Calculated properties

rhombohedral O12VW6 (R3), temperature: 300, grain: 50 by Boltzmann equation in r2SCAN → r2SCAN Boltzmann-equation mean phonon linewidth relative to frequency at 300 K 0.97 %, wave-like tunneling fraction of the lattice thermal conductivity at 300 K from the Boltzmann transport equation with r2SCAN 1.02 %